Computed values

According to TM, the (100) facet of orthorhombic Ti5Cu [Cmmm, no. 65] (4.0 Å thick film) has a density of states within about 0.2 eV of the Fermi energy of 1.510 states/eV per atom.
At the r2SCAN+rVV10 level, tetragonal Y2AsBi [P4/mmm, no. 123] shows a density of states within about 0.2 eV of the Fermi energy of 0.083 states/eV per atom.
At the DFT (PBEsol) level, orthorhombic CaPdSn2 [Cmcm, no. 63] (with the lattice vectors of BaPdSn2) shows a density of states within about 0.2 eV of the Fermi energy of 0.492 states/eV per atom.
At the DFT (PBEsol) level, a (100) surface slab of Ba3Pd7In2 (ca. 14 Å thick, in the ordered crystal's own setting, outermost In sites occupied by Al) (remark: doubtful: a label or description may not fit the structure that was computed) shows a density of states within about 0.2 eV of the Fermi energy of 0.453 states/eV per atom.